Simulation summary

- Ga2BAlN3P (Pm): BLYP heat of formation -0.58 eV atom⁻¹
- MoCuZn (P4mm): PBEsol heat of formation 0.11 eV atom⁻¹
- Hf2MoSb (P4/mmm): r²SCAN heat of formation -0.34 eV atom⁻¹
- InHfF6 (Fm-3m): r²SCAN heat of formation -3.32 eV atom⁻¹
- MgLaCu2 (P63/mmc): HSE06 (remark: doubtful: it includes the strain energy of another functional's geometry) heat of formation -0.18 eV atom⁻¹
- KBiZn2Cl8 (R-3): r2SCAN+rVV10 heat of formation -1.49 eV atom⁻¹
- Ti5TaCo6 (Cmmm): r²SCAN heat of formation -0.36 eV atom⁻¹
- HfZr3W4Ag4 (I4mm): PBEsol heat of formation -0.04 eV atom⁻¹
- Pb2HfSe4 (I4/mmm): PBEsol heat of formation -0.62 eV atom⁻¹
- TaMoCo (P3m1): rSCAN (remark: doubtful: it includes the strain energy of another functional's geometry) heat of formation 0.33 eV atom⁻¹
- NiRh3Ga4 (Fmmm): r²SCAN heat of formation -0.60 eV atom⁻¹
- ZnBe2O3 (Cmc21): r²SCAN heat of formation -2.51 eV atom⁻¹
- ordered MoSi0.5Ge1.5 (Amm2): SCAN (remark: doubtful: it includes the strain energy of another functional's geometry) heat of formation -0.26 eV atom⁻¹
- MgCoAs (Pnma): LDA (remark: doubtful: it includes the strain energy of another functional's geometry) heat of formation -0.48 eV atom⁻¹
- Yb2Zr2O5Se2 (I4/mmm): r²SCAN heat of formation -3.07 eV atom⁻¹
- BaPd2Ga (Pmmn): r2SCAN+SOC heat of formation -0.73 eV atom⁻¹
- ordered Cd0.125Zn0.875Se (P3m1): r²SCAN heat of formation -0.82 eV atom⁻¹
- La2Ni4PtAs3 (P-4m2): r²SCAN heat of formation -0.83 eV atom⁻¹
- CuCdGaTe3 (Cm): LDA (remark: doubtful: it includes the strain energy of another functional's geometry) heat of formation -0.25 eV atom⁻¹
- Tl2CaFeCl6 (P21/c): r2SCAN+U+rVV10 heat of formation -1.66 eV atom⁻¹
- ordered CuGaAl2Te0.5S4.5 (P1): r²SCAN heat of formation -0.93 eV atom⁻¹
- BaCuInSn2 (Imm2): r²SCAN heat of formation -0.44 eV atom⁻¹
- CaLa3Ir (P-1): r²SCAN heat of formation -0.40 eV atom⁻¹
- Rh4BiP3S4 (P1), P1 order with 42% unlike pairs: r²SCAN heat of formation -0.68 eV atom⁻¹
- Ta3Cr2MoCo3Pt3 (P-1): PBEsol heat of formation -0.29 eV atom⁻¹
- Mg3Ir3Ga2B (P-62m): r²SCAN heat of formation -0.46 eV atom⁻¹
- RaSb2O6 (P-31m): rMS-RPBEl (remark: doubtful: it includes the strain energy of another functional's geometry) heat of formation -1.76 eV atom⁻¹
- ScZr2N3 (P-3m1): r²SCAN heat of formation -2.04 eV atom⁻¹
- LaYCu2Bi4 (P4mm): r2SCAN+rVV10 heat of formation -0.57 eV atom⁻¹
- Bi3Ge5O12(BO3)(TeO3) (P1): r2SCANh heat of formation -1.65 eV atom⁻¹
- Y2CoZn (P21/m): r²SCAN heat of formation -0.17 eV atom⁻¹
- ordered AlAs0.375P0.125Sb0.5 (R-3m): LAK (remark: doubtful: it includes the strain energy of another functional's geometry) heat of formation 0.05 eV atom⁻¹